According to DFT-PBEsol, Li2SrMg2Pt (space group P-3m1, no. 164) has a unit-cell volume (Z = 3) of 421.0 Å³ and a volume per atom of 23.39 Å³.
At the PET-OMat-S (machine-learned potential) level, GaAl5P6 (space group C2/m, no. 12) shows a volume of the conventional unit cell of 392.1 Å³ and a number of formula units Z of 2.
At the rev-vdW-DF2 level, Na2PdS2 (space group Cmc21, no. 36) shows a unit cell volume of 398.8 Å³ and a number of formula units Z of 4.
At the PBE0 level, K2SeCl4 (space group I4/mmm) shows a unit cell volume (Z = 2) of 437.5 Å³.
At the hybrid DFT (HSE06) level, GeO2 (space group C2/c) shows a volume of the conventional unit cell (Z = 16) of 642.2 Å³.
According to DFT (r2SCAN), SrRhSi (space group P4/nmm, no. 129) has a cell volume of 149.0 Å³, a number of atoms in the cell of 6 and a volume per atom of 24.84 Å³.
At the PET-OMAD-S (machine-learned potential) level, Al4AsSb3 (space group I-42m) shows a volume of the conventional unit cell of 438.9 Å³, a number of atoms in the cell of 16 and a volume per atom of 27.43 Å³.
According to DFT (r2SCAN), Mg2SnO4 (space group Pnma) has a unit-cell volume of 326.2 Å³ and a number of atoms in the cell of 28.
At the PET-OMAD-S+D3(BJ) (machine-learned potential) level, CaZnSi2N4 (space group I-4, no. 82) shows a unit cell volume of 174.5 Å³, a number of atoms in the cell of 16 and a volume per atom of 10.91 Å³.
At the PBEsol+D3(BJ) level, Cs2RbAsF6 (space group Fm-3m, no. 225) shows a unit-cell volume (40 atoms) of 802.7 Å³ and a volume per atom of 20.07 Å³.
At the PET-OMat-S+D3(BJ) (machine-learned potential) level, Sr2SSe (space group R-3m) shows a unit cell volume (hexagonal axes) of 341.0 Å³ and a number of formula units Z of 3.
At the hybrid DFT (HSE06) level, Cd3SnSeTe3 (space group P4/mmm, no. 123) shows a unit cell volume of 222.7 Å³ and a number of formula units Z of 1.
According to PET-OMAD-S (machine-learned potential), Li2TaNbO6 (space group R3, no. 146) has a cell volume V (hexagonal axes) of 315.1 Å³, a number of formula units Z of 3 and a volume per atom of 10.50 Å³.
According to r2SCANh, K5AuO2Te (space group P4/mmm, no. 123) has a volume of the unit cell of 266.2 Å³ and a number of formula units Z of 1.
According to DFT-PBEsol, rock-salt RbH (space group Fm-3m) has a cell volume V of 208.1 Å³ and a number of atoms in the cell of 8.
At the hybrid DFT (HSE06) level, Rb2OsO2F4 (space group C2/m, no. 12) (remark: doubtful: two programs disagree under PBEsol) shows a cell volume V (18 atoms) of 309.9 Å³ and a volume per atom of 17.21 Å³.
At the r2SCAN+D3(BJ) level, In2AlBP4 (space group I-42m, no. 121) shows a unit-cell volume of 320.1 Å³, a number of formula units Z of 2 and a volume per atom of 20.00 Å³.
At the r2SCAN+D3(BJ)-ATM level, InGeO3 (space group P-31m, no. 162) shows a unit cell volume of 144.9 Å³, a number of formula units Z of 2 and a volume per atom of 14.49 Å³.
At the SevenNet-0 (machine-learned potential) level, Sc2In2YN5 (space group Imm2, no. 44) shows a conventional cell volume (20 atoms) of 256.4 Å³.
According to DFT (LDA), rhombohedral CdSnO3 has a volume of the conventional unit cell (hexagonal axes, Z = 6) of 380.4 Å³ and a volume per atom of 12.68 Å³.
According to DFT (r2SCAN), Rh2IrAl3 (space group P4/mmm) has a conventional cell volume (6 atoms) of 79.62 Å³ and a volume per atom of 13.27 Å³.
According to MACE-MPA-0 (machine-learned potential), FeCo5Ge2 (space group I4/mmm) has a unit-cell volume (16 atoms) of 187.4 Å³.
At the DFT (r2SCAN) level, C15 CaPt2 (space group Fd-3m, no. 227) shows a unit-cell volume of 449.5 Å³ and a number of atoms in the cell of 24.
According to PET-MAD-S 1.6 (machine-learned potential), Ca3AsF3 (space group Pm-3m, no. 221) has a unit cell volume of 154.3 Å³ and a number of formula units Z of 1.
At the DFT-PBEsol level, WC-type VN (space group P-6m2, no. 187) shows a volume of the unit cell of 16.71 Å³, a number of atoms in the cell of 2 and a volume per atom of 8.357 Å³.
According to hybrid DFT (HSE06), Zr2PdCu (space group P4/mmm) has a unit-cell volume of 71.86 Å³ and a number of atoms in the cell of 4.
At the GFN1-xTB (tight binding) level, ST12 Si shows a cell volume V of 242.6 Å³, a number of atoms in the cell of 12 and a volume per atom of 20.21 Å³.
At the r2SCAN+rVV10 level, PbTiO3 (space group R3m, no. 160) shows a cell volume V (hexagonal axes, Z = 3) of 185.4 Å³.
At the r2SCAN+rVV10 level, Rb3PaSb3Se8 (space group R-3m, no. 166) shows a volume of the unit cell (hexagonal axes, Z = 3) of 1460 Å³.
At the DFT-PBEsol level, Sr2ZrTiO6 (space group Fm-3m) shows a unit cell volume (40 atoms) of 516.6 Å³.
At the GAM level, Ba2SrMg2Bi4 (space group C2/m, no. 12) (remark: doubtful: it relaxed to a cell whose proportions differ from the given one's by over 8%) shows a unit-cell volume of 665.9 Å³, a number of formula units Z of 2 and a volume per atom of 36.99 Å³.
At the DFT-PBE level, LaN3 (space group Fmmm, no. 69) shows a unit cell volume of 593.9 Å³, a number of formula units Z of 8 and a volume per atom of 18.56 Å³.